FePtCu (Imm2, orthorhombic) / DFT-r2SCAN / shear modulus 75.0 GPa / Young's modulus 200 GPa / Poisson ratio 0.33 / density 13.2 g/cm³ / hydrostatic bulk modulus 198 GPa / universal anisotropy index 0.98